{"formula": "rhombohedral Ca3Ni3PdO8", "sg": "R-3m", "xc": "hybrid DFT (HSE06)", "calculated bandgap energy [eV]": 2.90}
{"formula": "Au3Sn2Ge", "sg": "Cmc21", "xc": "DFT (r2SCAN)", "enthalpy of formation [eV/atom]": -0.01}
{"formula": "orthorhombic K6LiFe24S26Cl", "sg": "Pmm2", "xc": "DFT (r2SCAN)", "N_v at room temperature [cm^-3]": 6.1e+20, "VB1–VB2 splitting in the spin channel of the VBM [eV]": 0.51, "energy separation between the spin-up and spin-down valence-band maxima [eV]": 0.03}
{"formula": "monoclinic AuNpO5", "sg": "C2/m", "xc": "DFT (r2SCAN)", "enthalpy of formation [eV/atom]": -1.60}
{"formula": "monoclinic K2CdP2O7", "sg": "C2/c", "xc": "DFT (r2SCAN)", "average on-site IFC (K) [N/m]": 45, "average on-site IFC (Cd) [N/m]": 135, "average on-site IFC (P) [N/m]": 1010, "average on-site IFC (O) [N/m]": 339}
{"formula": "trigonal Zr4VFe6Al", "sg": "P-3m1", "case": "double counting: fixed, bands: r2scan, kelvin: 600", "xc": "r2SCAN+DMFT at 600 K with a fixed double counting", "percentage of magnetic-ion-derived states at the poorer edge of the DMFT gap E_g, reported as 0 if E_g is zero or set by a wide band [%]": 0.00}
{"formula": "rhombohedral Ba3Rh7B2", "sg": "R-3m", "xc": "DFT (r2SCAN)", "density ρ [g/cc]": 9.14, "decomposition energy (negative if stable) [meV atom⁻¹]": -10, "E_coh per atom [eV/atom]": 5.07, "DOS(E_F) [per eV per atom]": 0.52}
{"formula": "tetragonal CdGeN2", "sg": "I-42d", "case": "cadmium-on-germanium antisite (Cd(Ge))", "xc": "hybrid DFT (HSE06)", "donor level (+/0) above E_v [eV]": 0.83, "donor level (+/0) below E_c [eV]": 1.19, "acceptor level (0/−) above E_v [eV]": 1.01, "acceptor level (0/−) below E_c [eV]": 1.01, "double acceptor level (−/2−) above E_v [eV]": 1.40, "double acceptor level (−/2−) below E_c [eV]": 0.63}